Computed values

Be2Hf2C3 (space group R-3m) by r2SCAN => density 9.61 g/cm^3, energy relative to competing phases 46 meV/atom, cohesive energy 6.86 eV/atom, D(EF) 0.08 per eV per atom
NdRhO3 (space group P21/m) by r2SCAN+rVV10 => density 8.18 g/cm^3, energy relative to competing phases 31 meV/atom
AlBe2Cd2Ag2BS8 (space group P-4) by r2SCAN+rVV10 => density 4.20 g/cm^3, energy relative to competing phases 33 meV/atom, cohesive energy 4.00 eV/atom
ScC3Bi4 (space group P3m1) by r2SCAN+rVV10 => density 8.12 g/cm^3, energy relative to competing phases 108 meV/atom, D(EF) 0.37 per eV per atom
TiMgLuH7 (space group C2/m) by r2SCAN+rVV10 => density 4.85 g/cm^3, energy relative to competing phases 45 meV/atom, cohesive energy 3.26 eV/atom, D(EF) 0.10 per eV per atom
AuSrSi (space group P63/mmc) by r2SCAN => density 7.026 g/cm^3, mean nearest-neighbour (NN) spacing 2.775 Å, lattice constant a 4.265 Å, unit cell dimension c 9.382 Å, mean bond length between the Sr site and its 12 nearest neighbours 3.401 Å
Co4CaSr3N4 (space group Pmmm) by r2SCAN => density 4.90 g/cm^3, energy relative to competing phases 17 meV/atom, cohesive energy 4.40 eV/atom
LaSb3Te6 (space group P21/m) by r2SCAN+rVV10 => density 6.10 g/cm^3, energy relative to competing phases 36 meV/atom, cohesive energy 3.28 eV/atom